Computed values

Q: What does r2SCAN meta-GGA give for B2 LuPd?
A: The ratio of the DOS at EF to the average DOS on the fuller side is 0.74 and the avg. density of states g(E) (fuller side) is 0.70 per eV per atom.